Calculated properties

Formula; Symmetry; Case; Theory; Resistivity times mean free path, ρλ (in the basal plane) [10⁻¹⁶ Ω m²]; Resistivity times mean free path, ρλ (along c) [10⁻¹⁶ Ω m²]; Energy relative to the unstrained cell [meV/atom]; Mean in-plane stress, positive in tension [GPa]
hcp Re; P63/mmc; +2.4% biaxial strain in the (0001) plane, other dimensions held; PBEsol; 6.920; 4.694; 45.41; 19.33